DFT results

Calculations on the point defect v_{O} in V₂O₅ (space group C2/m) (lattice site 4i, frac. coords [0.15, 0, 0.48]) with r2SCAN+rVV10 with HSE06 band edges (remark: further charges may be stable) yield an E_ZPL (hole capture, initial charge +1) of 2.52 eV, a reorganisation energy λ for hole capture by a centre of charge +1 of 0.64 eV, an average phonon energy for hole capture in charge state +1 of 94 meV, a Huang–Rhys factor (lower bound) for hole capture in the +1 charge state of 6.8, a classical energy barrier for hole capture by multiphonon emission at charge +1 of 1.39 eV and a luminescence peak if a centre of charge +1 captures a hole radiatively of 1.88 eV.
With r2SCAN with HSE06 band edges, we obtain for interstitial H in ScVO4 (space group Cmcm) an E_ZPL (hole capture, initial charge 0) of 3.45 eV, a reorganisation energy λ for hole capture by a centre of charge 0 of 1.15 eV, an average phonon energy for hole capture in charge state 0 of 95 meV, a Huang–Rhys factor (lower bound) for hole capture in the 0 charge state of 12.1, a classical energy barrier for hole capture by multiphonon emission at charge 0 of 1.15 eV and a luminescence peak if a centre of charge 0 captures a hole radiatively of 2.30 eV.
With HSE06, we obtain for the point defect Oᵢ in rhombohedral BaTiO₃ a zero-phonon energy for electron capture at a centre of charge +1 of 3.29 eV, a relaxation energy for electron capture in charge state +1 of 1.19 eV, an average phonon energy for electron capture in charge state +1 of 105 meV, a lower limit of the Huang-Rhys parameter for electron capture at q = +1 of 11.3, a classical ΔE_b for nonradiative electron capture at charge +1 of 0.93 eV and a peak photon energy emitted if electron capture by the +1 charge state is radiative of 2.10 eV.
Calculations on the point defect Sb_{Al} in InAlSb₂ (space group R3m) with r2SCAN+rVV10 with HSE06 band edges yield a zero-phonon energy for electron capture at a centre of charge +1 of 0.66 eV, a relaxation energy for electron capture in charge state +1 of 0.14 eV, an average phonon energy for electron capture in charge state +1 of 21 meV, a lower limit of the Huang-Rhys parameter for electron capture at q = +1 of 6.5, a classical ΔE_b for nonradiative electron capture at charge +1 of 0.51 eV and a peak photon energy emitted if electron capture by the +1 charge state is radiative of 0.53 eV.
With r2SCAN+rVV10 with HSE06 band edges, we obtain for the point defect V_{O} in Au₂O(SeO₃)₂ (space group Pba2) (2a position with (x, y, z) = (0, 0, 0.69)) an E_ZPL (hole capture, initial charge -1) of 2.29 eV, a reorganisation energy λ for hole capture by a centre of charge -1 of 0.47 eV, an average phonon energy for hole capture in charge state -1 of 52 meV, a classical energy barrier for hole capture by multiphonon emission at charge -1 of 1.78 eV, a luminescence peak if a centre of charge -1 captures a hole radiatively of 1.82 eV and an emission linewidth at 300 K for hole capture by the -1 charge state of 0.42 eV.
With r2SCAN with HSE06 band edges, we obtain for the point defect Ni_{Si} in diamond cubic Si (remark: further charges may be stable) an E_ZPL (hole capture, initial charge -1) of 0.82 eV, a reorganisation energy λ for hole capture by a centre of charge -1 of 0.14 eV, an average phonon energy for hole capture in charge state -1 of 36 meV, a Huang–Rhys factor (lower bound) for hole capture in the -1 charge state of 3.9, a classical energy barrier for hole capture by multiphonon emission at charge -1 of 0.81 eV and a luminescence peak if a centre of charge -1 captures a hole radiatively of 0.68 eV.
With DD-RSH-CAM, we obtain for interstitial Cu in monoclinic ZrO2 (space group P21/c) (remark: further charges may be stable) an E_ZPL (hole capture, initial charge +1) of 3.85 eV, a reorganisation energy λ for hole capture by a centre of charge +1 of 1.99 eV, an average phonon energy for hole capture in charge state +1 of 46 meV, a classical energy barrier for hole capture by multiphonon emission at charge +1 of 0.44 eV, a luminescence peak if a centre of charge +1 captures a hole radiatively of 1.86 eV and an emission linewidth at 300 K for hole capture by the +1 charge state of 0.85 eV.
Calculations on the point defect Mg_{Dy} in Dy₂OS₂ (space group P2₁/c) (4e site (0.08, 0.14, 0.32)) with r2SCAN with HSE06 band edges (remark: further charges may be stable) yield a zero-phonon energy for electron capture at a centre of charge 0 of 3.18 eV, a relaxation energy for electron capture in charge state 0 of 0.76 eV, an average phonon energy for electron capture in charge state 0 of 30 meV, a lower limit of the Huang-Rhys parameter for electron capture at q = 0 of 25.4, a classical ΔE_b for nonradiative electron capture at charge 0 of 1.94 eV and a peak photon energy emitted if electron capture by the 0 charge state is radiative of 2.43 eV.
With r2SCAN with HSE06 band edges, we obtain for N on O's site in Al2Mo3O12 (space group Pbcn) (site 8d at 0.02 0.18 0.42) a zero-phonon energy for electron capture at a centre of charge 0 of 2.82 eV, a relaxation energy for electron capture in charge state 0 of 0.95 eV, an average phonon energy for electron capture in charge state 0 of 89 meV, a lower limit of the Huang-Rhys parameter for electron capture at q = 0 of 10.6, a classical ΔE_b for nonradiative electron capture at charge 0 of 0.93 eV and a peak photon energy emitted if electron capture by the 0 charge state is radiative of 1.87 eV.
With r2SCAN with HSE06 band edges, we obtain for the point defect N_{O} in SrHfSi₃O₉ (space group P6̄c2) (Wyckoff site 6k, x = 0.42, y = 0.29, z = 0.25) (remark: further charges may be stable) a zero-phonon energy for electron capture at a centre of charge 0 of 3.86 eV, a relaxation energy for electron capture in charge state 0 of 1.49 eV, an average phonon energy for electron capture in charge state 0 of 85 meV, a classical ΔE_b for nonradiative electron capture at charge 0 of 0.95 eV, a peak photon energy emitted if electron capture by the 0 charge state is radiative of 2.37 eV and a luminescence band width at 300 K for capture of an electron by the defect with charge 0 of 0.87 eV.
Calculations on the point defect W_{Ta} in Mg₂TaN₃ (space group C2/m) with r2SCAN with HSE06 band edges (remark: further charges may be stable) yield an E_ZPL (hole capture, initial charge 0) of 1.80 eV, a reorganisation energy λ for hole capture by a centre of charge 0 of 0.63 eV, an average phonon energy for hole capture in charge state 0 of 68 meV, a luminescence peak if a centre of charge 0 captures a hole radiatively of 1.16 eV and an emission linewidth at 300 K for hole capture by the 0 charge state of 0.52 eV.
Calculations on the point defect S_{Cd} in wurtzite CdS (space group P6₃mc) with DD-RSH-CAM (remark: further charges may be stable) yield a zero-phonon energy for electron capture at a centre of charge +1 of 1.74 eV, a relaxation energy for electron capture in charge state +1 of 0.58 eV, an average phonon energy for electron capture in charge state +1 of 24 meV, a classical ΔE_b for nonradiative electron capture at charge +1 of 0.59 eV, a peak photon energy emitted if electron capture by the +1 charge state is radiative of 1.16 eV and a luminescence band width at 300 K for capture of an electron by the defect with charge +1 of 0.42 eV.
With r2SCAN with HSE06 band edges, we obtain for the point defect Ni_{W} in WO₃ (space group P4̄2₁m) (remark: further charges may be stable; The perfect crystal gains by a distortion that a defect or a carrier set off in another calculation, so it is probably unstable at 0 K, and these numbers are for the undistorted form) an E_ZPL (hole capture, initial charge -4) of 1.48 eV, a reorganisation energy λ for hole capture by a centre of charge -4 of 0.40 eV and a luminescence peak if a centre of charge -4 captures a hole radiatively of 1.09 eV.
Calculations on the point defect Li_{Ca} in CaGeSiO₅ (space group C2/c) with r2SCAN with HSE06 band edges (remark: further charges may be stable) yield a zero-phonon energy for electron capture at a centre of charge 0 of 4.17 eV, a relaxation energy for electron capture in charge state 0 of 1.39 eV, an average phonon energy for electron capture in charge state 0 of 68 meV, a lower limit of the Huang-Rhys parameter for electron capture at q = 0 of 20.5, a classical ΔE_b for nonradiative electron capture at charge 0 of 1.40 eV and a peak photon energy emitted if electron capture by the 0 charge state is radiative of 2.79 eV.
With r2SCAN with HSE06 band edges, we obtain for the point defect Mg_{Y} in Y₂WO₆ (space group P2₁2₁2₁) (4a position with (x, y, z) = (0.02, 0.1, 0.47)) a zero-phonon energy for electron capture at a centre of charge 0 of 3.66 eV, a relaxation energy for electron capture in charge state 0 of 1.32 eV, an average phonon energy for electron capture in charge state 0 of 49 meV, a lower limit of the Huang-Rhys parameter for electron capture at q = 0 of 27.0, a classical ΔE_b for nonradiative electron capture at charge 0 of 1.05 eV and a peak photon energy emitted if electron capture by the 0 charge state is radiative of 2.35 eV.
With r2SCAN with HSE06 band edges, we obtain for the point defect Oᵢ in Mg₂Ti₃O₈ (space group P6₃mc) (remark: further charges may be stable) a zero-phonon energy for electron capture at a centre of charge +1 of 2.74 eV, a relaxation energy for electron capture in charge state +1 of 1.43 eV, an average phonon energy for electron capture in charge state +1 of 79 meV, a peak photon energy emitted if electron capture by the +1 charge state is radiative of 1.31 eV and a luminescence band width at 300 K for capture of an electron by the defect with charge +1 of 0.83 eV.
With HSE06, we obtain for the point defect Mn_{Si} in sinoite (Si₂ON₂) (remark: further charges may be stable) an E_ZPL (hole capture, initial charge -2) of 3.78 eV, a reorganisation energy λ for hole capture by a centre of charge -2 of 1.04 eV, an average phonon energy for hole capture in charge state -2 of 94 meV, a Huang–Rhys factor (lower bound) for hole capture in the -2 charge state of 11.1, a classical energy barrier for hole capture by multiphonon emission at charge -2 of 1.81 eV and a luminescence peak if a centre of charge -2 captures a hole radiatively of 2.74 eV.
Calculations on S vacancy in GaPSeS3 (space group P1) (site 1a at 0.36 0.86 0.26) with r2SCAN with HSE06 band edges (remark: further charges may be stable) yield an E_ZPL (hole capture, initial charge -1) of 2.19 eV, a reorganisation energy λ for hole capture by a centre of charge -1 of 0.56 eV, an average phonon energy for hole capture in charge state -1 of 27 meV, a Huang–Rhys factor (lower bound) for hole capture in the -1 charge state of 21.2, a classical energy barrier for hole capture by multiphonon emission at charge -1 of 1.18 eV and a luminescence peak if a centre of charge -1 captures a hole radiatively of 1.63 eV.
With r2SCAN+rVV10 with HSE06 band edges, we obtain for the point defect V_{Te} in Zn₄TeSe₃ (space group P4̄3m) (remark: further charges may be stable) an E_ZPL (hole capture, initial charge +1) of 1.40 eV, a reorganisation energy λ for hole capture by a centre of charge +1 of 1.06 eV, an average phonon energy for hole capture in charge state +1 of 13 meV, a Huang–Rhys factor (lower bound) for hole capture in the +1 charge state of 80.8 and a classical energy barrier for hole capture by multiphonon emission at charge +1 of 0.03 eV.
Calculations on the point defect F_{Se} in Mg₂CdZnSe₄ (space group I4̄2m) with r2SCAN+rVV10 with HSE06 band edges yield an E_ZPL (hole capture, initial charge -1) of 1.84 eV, a reorganisation energy λ for hole capture by a centre of charge -1 of 0.83 eV, an average phonon energy for hole capture in charge state -1 of 19 meV, a classical energy barrier for hole capture by multiphonon emission at charge -1 of 0.31 eV, a luminescence peak if a centre of charge -1 captures a hole radiatively of 1.01 eV and an emission linewidth at 300 K for hole capture by the -1 charge state of 0.50 eV.
With r2SCAN with HSE06 band edges, we obtain for the point defect Zr_{Ba} in BaZrO₃ (space group R3̄c) (remark: further charges may be stable) an E_ZPL (hole capture, initial charge +1) of 3.71 eV, a reorganisation energy λ for hole capture by a centre of charge +1 of 0.93 eV, an average phonon energy for hole capture in charge state +1 of 59 meV, a Huang–Rhys factor (lower bound) for hole capture in the +1 charge state of 15.8, a classical energy barrier for hole capture by multiphonon emission at charge +1 of 2.07 eV and a luminescence peak if a centre of charge +1 captures a hole radiatively of 2.78 eV.
Calculations on F on Te's site in AgZnInTe3 (space group Cm) (site 2a at 0.49 0 0.25) with r2SCAN+rVV10 with HSE06 band edges yield a zero-phonon energy for electron capture at a centre of charge 0 of 0.73 eV, a relaxation energy for electron capture in charge state 0 of 0.91 eV, an average phonon energy for electron capture in charge state 0 of 18 meV and a classical ΔE_b for nonradiative electron capture at charge 0 of 0.01 eV.
Calculations on the point defect N_{O} in clinoenstatite (MgSiO₃) (space group P2₁/c) (4e site (0.39, 0.22, 0.51)) with HSE06 yield a zero-phonon energy for electron capture at a centre of charge 0 of 4.01 eV, a relaxation energy for electron capture in charge state 0 of 1.38 eV, an average phonon energy for electron capture in charge state 0 of 89 meV, a lower limit of the Huang-Rhys parameter for electron capture at q = 0 of 15.5, a classical ΔE_b for nonradiative electron capture at charge 0 of 1.26 eV and a peak photon energy emitted if electron capture by the 0 charge state is radiative of 2.63 eV.
With r2SCAN with HSE06 band edges, we obtain for the point defect Oᵢ in Ba₄Hf₃O₁₀ (space group I4/mmm) an E_ZPL (hole capture, initial charge -1) of 2.88 eV and a classical energy barrier for hole capture by multiphonon emission at charge -1 of 0.05 eV.